Simulation summary

CaLa₂Rh₉ intermetallic (R3̄m) | r2SCAN meta-GGA | Ca 3d partial density of states at the Fermi level per eV per Ca atom: 0.21 | La 5d partial density of states at the Fermi level per eV per La atom: 0.23 | La 4f partial density of states at the Fermi level per eV per La atom: 0.044 | Rh 4d partial density of states at the Fermi level per eV per Rh atom: 1.15
Rb₂CdBr₄ (rubidium cadmium bromide) (P2₁/m) | r2SCAN+rVV10 shifted to the HSE06 gap | static index of refraction (electronic only): 1.72 | high-frequency dielectric constant: 2.95 | real part of the complex refractive index at 589 nm: 1.75 | long-wavelength birefringence: 0.021 | Δn at 589 nm: 0.022 | Vd: 30
KRaTaS4 (P21/m) | r2SCAN+rVV10 | average K Bader charge: 0.85 e | average Ra Bader charge: 1.54 e | average Ta Bader charge: 2.03 e | average S Bader charge: -1.11 e
B2 MgAg (Pm3̄m), (110) surface plane | r2SCAN meta-GGA | work function Φ: 4.09 eV